Q: What does hybrid DFT (HSE06) give for monoclinic Sr2PH in P2_1/c, No. 14?
A: The computed band gap is 2.31 eV.

Task: estimate the hybrid DFT (HSE06) result for triclinic NiIrSe6 in P-1, No. 2.
Answer: computed band gap 0.89 eV